First-principles data

r2SCAN run on tetragonal Mn2Au6Zn in No. 136 finished: absolute value of the spin moment μS at the Mn site (SOC included) = 4.21 μB, total spin mag. moment incl. SO coupling = 8.68 μB per formula unit
r2SCAN run on tetragonal Y3VPt12 in No. 123 finished: absolute value of the spin moment μS at the V site (SOC included) = 1.20 μB, total spin mag. moment incl. SO coupling = 0.51 μB per formula unit
r2SCAN run on rhombohedral BaSr2Re2O9 in No. 166 finished: absolute value of the spin moment μS at the Re site (SOC included) = 0.00 μB
r2SCAN+U run on orthorhombic TlBa2LaCu2O7 in No. 25 finished: absolute value of the spin moment μS at the Cu site (SOC included) = 0.58 μB